Q: What does r2SCAN+rVV10 give for Au2SeCl2 in P-1?
A: The electron mass (at 20° from [1−11]) is 0.31 m_e, the electron mass (at 2° from [1−1−1]) is 0.93 m_e and the electron mass (at 31° from [110]) is 1.8 m_e.

Task: estimate the r2SCAN+U result for Rb2MnSO4F3 in P21/c.
Answer: electron mass (normal to the bc plane) 20 m_e

Task: estimate the r2SCAN+rVV10 result for GaRbTe2 in I4/mcm.
Answer: electron mass (in the ab plane) 0.32 m_e and electron mass (along c) 0.30 m_e

Task: estimate the r2SCAN+rVV10 result for C7H8BiBr3Te in P21/c.
Answer: electron mass (along a) 0.79 m_e and electron mass (along b) 1.5 m_e